DFT results

We ran DFT (PBEsol) on barium cyanamide (No. 166) and found that its net moment per formula unit is 0.00 μB.
When Cu2HfO4 (No. 88) is calculated with r2SCAN meta-GGA, the total spin moment is 0.00 μB/formula unit.
We ran r2SCAN meta-GGA on Lu2CdO4 (No. 227) and found that its total magnetic moment is 0.00 μB/formula unit.
We ran r2SCAN meta-GGA on Au4TlIn4 (No. 97) and found that its net magnetic moment is 0.00 μB per formula unit.
When Ni6GaSn (No. 187) is calculated with r2SCAN+rVV10 (remark: the magnetic order is undecided), the total spin moment is 0.43 μB/formula unit.
When SrCa4SnSi2O8I4 (No. 1) is calculated with r2SCAN meta-GGA, the magnetic moment per formula unit is 0.00 μB.
We ran DFT-LDA on Fe2NiPd (P4/mmm) and found that its total magnetic moment per formula unit is 6.35 μB.
We ran r2SCAN meta-GGA on Ba6Ge14OsSi9O54 (No. 6) and found that its total spin moment per formula unit is 0.00 μB.
When LaBiS3 (No. 62) is calculated with r2SCAN+rVV10, the total spin moment per formula unit is 0.00 μB.
When TiMn6Ge6 (No. 189) is calculated with r2SCAN meta-GGA, the net magnetic moment is 20.15 μB per formula unit.
When Heusler Pd2TiSn is calculated with r2SCAN+rVV10, the net moment per formula unit is 0.00 μB.
We ran DFT (PBEsol) on GdYN2 (No. 187) (remark: another spin order may be lower) and found that its magnetic moment is 7.0 μB/formula unit.
We ran r2SCAN meta-GGA on Na2LaI5 (C2/m) and found that its net magnetic moment is 0.00 μB per formula unit.
We ran DFT (PBEsol) on Cs2AuMnCl6 (P-3m1) (remark: another spin order may be lower) and found that its total magnetic moment is 4.10 μB per formula unit.
When Be2BC (No. 164) is calculated with r2SCAN meta-GGA, the magnetic moment is 0.00 μB per formula unit.
We ran r2SCAN+SOC on TiAu3 (No. 221) (remark: another spin order may be lower) and found that its net magnetic moment is 1.94 μB per formula unit.